orthorhombic MnBa2S3 (space group Pnma) was studied in r²SCAN+rVV10, where its constant-volume heat capacity at 50 K equals 48.0 J/(mol K), its constant-volume heat capacity at 100 K equals 97.2 J/(mol K), its constant-volume heat capacity at 200 K equals 131.4 J/(mol K), its constant-volume heat capacity at 298 K equals 141.0 J/(mol K), its constant-volume heat capacity at 600 K equals 147.6 J/(mol K) and its constant-volume heat capacity at 1000 K equals 148.8 J/(mol K).
K4Cu2SbAs (space group Amm2) was studied in r²SCAN+rVV10, where its constant-volume heat capacity at 50 K equals 100.0 J/(mol K), its constant-volume heat capacity at 100 K equals 158.4 J/(mol K), its constant-volume heat capacity at 200 K equals 187.2 J/(mol K), its constant-volume heat capacity at 298 K equals 193.6 J/(mol K), its constant-volume heat capacity at 600 K equals 198.4 J/(mol K) and its constant-volume heat capacity at 1000 K equals 199.2 J/(mol K).